First-principles data

formula	symmetry	functional	result
ZrPd2O6	P-31m	HSE06+BSE	energy of the lowest bright exciton 2.555 eV
KSrIrH6	F-43m	HSE06+BSE	energy of the lowest bright exciton 3.783 eV; refractive index at 589 nm with excitons 2.080